Simulation summary

1. monoclinic SrSnSiS4 in P2_1/m, n-type carriers: r2SCAN+SOC Seebeck coefficient at 300 K (doping 1e+18 per cm³) -586 μV/K, Seebeck coefficient at 300 K (doping 1e+19 per cm³) -388 μV/K, Seebeck coefficient at 300 K (doping 1e+20 per cm³) -193 μV/K, Seebeck coefficient at 300 K (doping 1e+21 per cm³) -31 μV/K
2. trigonal SrCd2Sb2 in P-3m1, hole transport: r2SCAN+SOC (remark: The undoped crystal's own electrons and holes change the coefficient by 10 μV/K or more up to 10¹⁸ per cm³ at 300 K, up to 10¹⁹ at 600 K and up to 10¹⁹ at 900 K, and the second set's often at heavier doping and lower temperature too. Those values, of which some even have their sign reversed, hang on the gap, and on giving electrons and holes the same relaxation time. r2SCAN usually makes a gap too narrow. HSE06 gives these bands a gap of 0.40 eV) Seebeck coefficient at 300 K (doping 1e+18 per cm³) 271 μV/K, Seebeck coefficient at 300 K (doping 1e+19 per cm³) 154 μV/K, Seebeck coefficient at 300 K (doping 1e+20 per cm³) 79 μV/K
3. hexagonal SnNb3S6 in P6_3/mcm, hole transport: r2SCAN+SOC (remark: The undoped crystal's own electrons and holes change the coefficient by 10 μV/K or more up to 10²¹ per cm³ at 300 K, up to 10²¹ at 600 K and up to 10²¹ at 900 K, and the second set's often at heavier doping and lower temperature too. Those values hang on the overlap, and on giving electrons and holes the same relaxation time. r2SCAN can close a real gap. HSE06 gives these bands no gap) Seebeck coefficient at 300 K (doping 1e+18 per cm³) 14 μV/K, Seebeck coefficient at 300 K (doping 1e+19 per cm³) 14 μV/K, Seebeck coefficient at 300 K (doping 1e+20 per cm³) 14 μV/K, Seebeck coefficient at 300 K (doping 1e+21 per cm³) 12 μV/K
4. orthorhombic KGeON in Pca2_1, hole transport: r2SCAN+SOC Seebeck coefficient at 300 K (doping 1e+18 per cm³) 663 μV/K, Seebeck coefficient at 300 K (doping 1e+19 per cm³) 465 μV/K, Seebeck coefficient at 300 K (doping 1e+20 per cm³) 272 μV/K, Seebeck coefficient at 300 K (doping 1e+21 per cm³) 111 μV/K
5. K2PdSe2 in Immm, holes: HSE06+SOC Seebeck coefficient at 300 K (doping 1e+18 per cm³) 584 μV/K, Seebeck coefficient at 300 K (doping 1e+19 per cm³) 387 μV/K, Seebeck coefficient at 300 K (doping 1e+20 per cm³) 200 μV/K, Seebeck coefficient at 300 K (doping 1e+21 per cm³) 47 μV/K
6. monoclinic NbOI2 in C2, n-type carriers: r2SCAN+SOC (remark: The undoped crystal's own electrons and holes change the coefficient by 10 μV/K or more up to 10¹⁸ per cm³ at 900 K, and the second set's often at heavier doping and lower temperature too. Those values hang on the gap, and on giving electrons and holes the same relaxation time. r2SCAN usually makes a gap too narrow. HSE06 gives these bands a gap of 1.61 eV) Seebeck coefficient at 300 K (doping 1e+18 per cm³) -601 μV/K, Seebeck coefficient at 300 K (doping 1e+19 per cm³) -404 μV/K, Seebeck coefficient at 300 K (doping 1e+20 per cm³) -210 μV/K, Seebeck coefficient at 300 K (doping 1e+21 per cm³) -41 μV/K
7. tetragonal Cu2MgGeSe4 in I-42m, n-type carriers: HSE06+SOC Seebeck coefficient at 300 K (doping 1e+18 per cm³) -249 μV/K, Seebeck coefficient at 300 K (doping 1e+19 per cm³) -93 μV/K, Seebeck coefficient at 300 K (doping 1e+20 per cm³) -51 μV/K
8. chalcopyrite ZnSiP2 in I-42d, holes: HSE06+SOC Seebeck coefficient at 300 K (doping 1e+18 per cm³) 470 μV/K, Seebeck coefficient at 300 K (doping 1e+19 per cm³) 288 μV/K, Seebeck coefficient at 300 K (doping 1e+20 per cm³) 151 μV/K, Seebeck coefficient at 300 K (doping 1e+21 per cm³) 54 μV/K
9. triclinic Sr3Al3N5 in P-1, n-type carriers: r2SCAN+SOC Seebeck coefficient at 300 K (doping 1e+18 per cm³) -356 μV/K, Seebeck coefficient at 300 K (doping 1e+19 per cm³) -171 μV/K, Seebeck coefficient at 300 K (doping 1e+20 per cm³) -49 μV/K, Seebeck coefficient at 300 K (doping 1e+21 per cm³) -29 μV/K
10. orthorhombic Y3BiO7 in Cmcm, hole transport: r2SCAN+SOC Seebeck coefficient at 300 K (doping 1e+18 per cm³) 591 μV/K, Seebeck coefficient at 300 K (doping 1e+19 per cm³) 394 μV/K, Seebeck coefficient at 300 K (doping 1e+20 per cm³) 206 μV/K, Seebeck coefficient at 300 K (doping 1e+21 per cm³) 74 μV/K
11. HgAl2S4 in I-4, holes: HSE06+SOC Seebeck coefficient at 300 K (doping 1e+18 per cm³) 749 μV/K, Seebeck coefficient at 300 K (doping 1e+19 per cm³) 551 μV/K, Seebeck coefficient at 300 K (doping 1e+20 per cm³) 356 μV/K, Seebeck coefficient at 300 K (doping 1e+21 per cm³) 174 μV/K
12. trigonal BiRhTeO6 in P-31c, n-type carriers: HSE06+SOC Seebeck coefficient at 300 K (doping 1e+18 per cm³) -572 μV/K, Seebeck coefficient at 300 K (doping 1e+19 per cm³) -375 μV/K, Seebeck coefficient at 300 K (doping 1e+20 per cm³) -190 μV/K, Seebeck coefficient at 300 K (doping 1e+21 per cm³) -62 μV/K